r2SCAN+rVV10 with HSE06 band edges run on cubic GaAs(110)/orthorhombic Sr3As4(010) heterostructure finished: valence offset (film less substrate) = -0.0804 eV, conduction offset (film less substrate) = 0.0949 eV
r2SCAN+rVV10 with HSE06 band edges run on cubic Cu3TaSe4(110)/orthorhombic InBr(110) heterostructure finished: valence offset (film less substrate) = -0.88 eV
r2SCAN+rVV10 with HSE06 band edges run on B1 MgO(100)/orthorhombic ThS2(100) heterostructure finished: valence offset (film less substrate) = 0.406 eV, conduction offset (film less substrate) = 5.45 eV
r2SCAN+rVV10 with HSE06 band edges run on Pm-3m CsCl(110) on Pm-3m RbAu(110) finished: valence offset (film less substrate) = -3.88 eV, conduction offset (film less substrate) = 2.53 eV
r2SCAN+rVV10 with HSE06 band edges run on Pn-3m Cu2O(111) on Fd-3m ZnGa2O4(111), fit 2 finished: valence offset (film less substrate) = 1.48 eV, conduction offset (film less substrate) = -0.987 eV
r2SCAN+rVV10 with HSE06 band edges run on Pm-3m Mg3NF3(100) on I4/mmm Ba2SnO4(001) finished: valence offset (film less substrate) = 0.39 eV, conduction offset (film less substrate) = 1.45 eV
r2SCAN+rVV10 with HSE06 band edges run on half-Heusler NbFeSb(110)/Nowotny–Juza LiZnN(110) heterostructure finished: valence offset (film less substrate) = 1.24 eV, conduction offset (film less substrate) = 0.600 eV
r2SCAN+rVV10 with HSE06 band edges run on hexagonal MoTe2(0001)/trigonal CaZn2P2(0001) heterostructure finished: valence offset (film less substrate) = -0.575 eV, conduction offset (film less substrate) = -0.863 eV
r2SCAN+rVV10 with dielectric-dependent hybrid r2SCAN band edges run on chalcopyrite MgGeAs2(100)/tetragonal CdGeAs2(100) heterostructure, fit 2 (remark: not checked against measurements) finished: valence offset (film less substrate) = -0.45 eV, conduction offset (film less substrate) = 0.77 eV
r2SCAN+rVV10 with HSE06 band edges run on cubic InAs(110)/orthorhombic LiC(011) heterostructure finished: valence offset (film less substrate) = 2.94 eV, conduction offset (film less substrate) = -1.41 eV
r2SCAN+rVV10 with HSE06 band edges run on cubic Si(111)/rhombohedral RbHoO2(10-14) heterostructure (remark: 4f levels left out) finished: valence offset (film less substrate) = 2.09 eV, conduction offset (film less substrate) = -1.86 eV
r2SCAN+rVV10 with HSE06 band edges run on cubic GaAs(110)/rhombohedral KLaS2(10-14) heterostructure finished: valence offset (film less substrate) = 1.67 eV, conduction offset (film less substrate) = -0.47 eV